DFT results

Zr2Ti2W3N7 [R3m] / r2SCAN / volume of the conventional unit cell (hexagonal axes, 42 atoms) 439.7 Å³ / volume per atom 10.47 Å³
Mg2ZnO3 [Immm] / r2SCAN / unit cell volume 113.3 Å³ / number of atoms in the cell 12